Simulation summary

compound & space group & case & functional & remark & result \\
\hline
Al2SSe2 & I4_1md, #109 & 4 GPa & AM05 & - & hole mass (harmonic mean over directions) 0.439 m_e \\
TbPdIn & P-62m, #189 & gap: HSE06 & an index that was given by hand & with an index that was given by hand & mask's difference in best focus between two pitches 16.2 nm; thickness for an optical density of 3 at 193 nm 68 nm; contrast of the mask's dense lines 93.8 %; film's refractive index n at 193 nm 0.80; film's extinction coefficient k at 193 nm 1.69 \\
SrIn2S4 & Cmcm, #63 & - & r2SCAN shifted to the HSE06 gap & - & refractive index at 589 nm (along a) 3.02; refractive index at 589 nm (along b) 2.85; refractive index at 589 nm (along c) 3.00 \\
Ni3Cu2Ge2 & R-3m, #166 & - & r2SCAN meta-GGA & - & resistivity times mean free path along worst axis 14.7 ×10⁻¹⁶ Ω m² \\